Calculated properties

| Compound | Symmetry | Case | Functional | Result |
|---|---|---|---|---|
| Hf6Ni2S | No. 12 | - | DFT (r2SCAN) | theoretical fundamental gap including spin–orbit effects 0.00 eV |
| C12H8MnN2O4 | No. 15 | - | r²SCAN+rVV10 | me* at 13° from a 1.3 m₀; me* at 13° from the ab-plane normal 1.6 m₀; effective mass of electrons along the crystallographic b axis 2.7 m₀ |
| Hg5SeTe4 | No. 8 | - | SevenNet-0+D3(BJ) (machine-learned potential) | bulk modulus B 40 GPa |
| CaAl2O4 | P21/c | (001) surface, ending in O over 2 O | DFT (r2SCAN) | position of filled surface states above the valence band edge 1.16 eV; offset of the empty surface band minimum below the bulk CBM 0.57 eV; directionally averaged tensile surface stress -2.3 N/m |